First-principles data

Crystal	Space group	System	Functional	Result
SnSi5	No. 119	uniaxial strain ε = +2.4% along [110]	r2SCAN	lowest zone-centre optic mode frequency (negative when imaginary) 92.83 cm^-1; lattice thermal conductivity (κ_xx + κ_yy + κ_zz)/3 at 300 K 47.55 W m⁻¹ K⁻¹; basal-plane (⊥ c) lattice thermal conductivity at T = 300 K 56.20 W m⁻¹ K⁻¹; mean phonon thermal conductivity κ_ph at 300 K, excluding phonon-isotope scattering 52.06 W m⁻¹ K⁻¹
MoGeSi	No. 107	-	BEEF-vdW	mean atomic volume 14 Å³ per atom
Ni4Si3P	Pm	-	r2SCAN	volumetric mass density 6.09 g/cc; signed distance to the hull of all other phases (positive above) 24 meV atom⁻¹; atomization energy per atom 4.95 eV/atom; electronic density of states at the Fermi level N(E_F) 0.35 per eV per atom
perovskite SrBiO3	-	-	AMSET (on r²SCAN's bands)	electron mobility (μ_e) in the PD 70.5 cm² V⁻¹ s⁻¹; μ_h (photodiode) 17.6 cm² V⁻¹ s⁻¹